Computed values

When ThGeI6 (P-31m) is calculated with r2SCAN+rVV10, the energy above hull is 52 meV/atom, the cohesive energy is 3.33 eV/atom, the density is 5.11 g/cm³ and the formation energy with spin-orbit coupling is -0.927 eV/atom.